Computed values

monoclinic Ag2CdGeTeSe3 (space group Cm), (110)-oriented surface, terminated by half a plane of Cd over Te, from the bulk band edges
functional: HSE06 hybrid DFT
CBM depth below vacuum: 4.65 eV

monoclinic SrSnSiO5 (space group C2/c), (100)-oriented surface, terminated by O over O and SrSnSiO, from the bulk band edges
functional: r2SCAN meta-GGA
CBM depth below vacuum: 2.91 eV

monoclinic RbGeF2Cl (space group P2_1/m), (010)-oriented surface, 9.0 Å thin film
functional: DFT (PBEsol)
CBM depth below vacuum: 2.44 eV

monoclinic C2H8Cl2CuN4 (space group C2/c), (100)-oriented surface, terminated by H over H, C, H, H and H, from the bulk band edges
functional: HSE06 hybrid DFT
CBM depth below vacuum: 3.11 eV

triclinic Mn2FeWO6 (space group P1), (001)-oriented surface, terminated by Fe over 3 O, from the bulk band edges
functional: HSE06 hybrid DFT
CBM depth below vacuum: 2.82 eV

tetragonal CsHS (space group I4/m), (101)-oriented surface, 12.0 Å thin film
functional: AM05
CBM depth below vacuum: 0.45 eV

orthorhombic NaH3O2 (space group Pbca), two-dimensional (2D) nanosheet, 2-layer stack
functional: r2SCAN+D3(BJ)
CBM depth below vacuum: 0.88 eV

trigonal La2CF2 (space group P-3m1), (0001)-oriented surface, terminated by F over La, from the bulk band edges
functional: r2SCAN meta-GGA
CBM depth below vacuum: 2.40 eV

tetragonal Mg2ZnN2 (space group I4/mmm), (001)-oriented surface, terminated by Mg over N, from the bulk band edges
functional: r2SCAN meta-GGA
CBM depth below vacuum: 2.24 eV

ZnSO4 (space group Pnma), (011) surface, ending in half a plane of ZnO2 over O, from the bulk band edges
functional: r2SCAN meta-GGA
CBM depth below vacuum: 3.74 eV

monoclinic NaUP3O11 (space group P2_1/c), (010)-oriented surface, terminated by Na (out of NaO) over O (out of NaO), 2 O, O, O, P, PO, O, U, PO, 2 O, O, O, 2 O, PO, U, O, PO, P, O, O, 2 O, NaO, NaO and 2 O, from the bulk band edges
functional: r2SCAN meta-GGA
CBM depth below vacuum: 3.99 eV

V2CdBr6, neutral Va_Br defect (next to 1 Cd and 2 V) in a sheet, supercell of 27 atoms
functional: r2SCAN+rVV10
remark: not the ground state; doubtful
CBM depth below vacuum: 5.63 eV

orthorhombic BiMnGaO5 (space group Pbam), (100)-oriented surface, terminated by BiO2 over GaO2, from the bulk band edges
functional: HSE06 hybrid DFT
CBM depth below vacuum: 4.00 eV

monoclinic C16H10AgClN2O4 (space group Pc), (10-2)-oriented surface, terminated by H over H and C, from the bulk band edges
functional: HSE06 hybrid DFT
CBM depth below vacuum: 3.33 eV

trigonal Ga3NPSb (space group P3m1), (11-20)-oriented surface, 5.6 Å thin film
functional: r2SCAN+SOC
CBM depth below vacuum: 4.37 eV

cubic NaSbF6 (space group Fm-3m), (111)-oriented surface, terminated by half a plane of Na over 3 F, from the bulk band edges
functional: r2SCAN meta-GGA
CBM depth below vacuum: 4.31 eV

monoclinic Gd2O3 (space group C2/m), (100)-oriented surface, terminated by O over Gd, from the bulk band edges
functional: r2SCAN meta-GGA
CBM depth below vacuum: 1.34 eV
expt.: Gd2O3 (Ia-3): surface electron affinity 2.5 eV

orthorhombic Ag2RhF5 (space group Cmcm), (001)-oriented surface, terminated by AgF2 over RhF, from the bulk band edges
functional: HSE06 hybrid DFT
CBM depth below vacuum: 5.16 eV

triclinic AuPS4 (space group P-1), (01-1)-oriented surface, terminated by S over S and S, from the bulk band edges
functional: r2SCAN+rVV10
CBM depth below vacuum: 4.80 eV

tetragonal ordered Mg0.5Cd0.5GeP2 (space group I-4), (001)-oriented surface, terminated by half a plane of P over MgGe, from the bulk band edges
functional: r2SCAN meta-GGA
CBM depth below vacuum: 3.85 eV

ordered In0.5Ga0.5Se, two-dimensional (2D) nanosheet, parallel-stacked bilayer, Se on top of Ga
functional: HSE06+D3(BJ)
remark: doubtful
CBM depth below vacuum: 3.96 eV

orthorhombic MgZn2S3 (space group Cmc2_1), (010)-oriented surface, terminated by MgZn2S3 over MgZn2S3, from the bulk band edges
functional: r2SCAN meta-GGA
CBM depth below vacuum: 3.24 eV

CaCuSi4O10 (space group P4/ncc), (102) surface, ending in O over O and Cu, from the bulk band edges
functional: HSE06 hybrid DFT
CBM depth below vacuum: 2.99 eV

Cd4ZnS4Te (space group Imm2), (010) surface, 8.3 Å film
functional: DFT-LDA
CBM depth below vacuum: 4.42 eV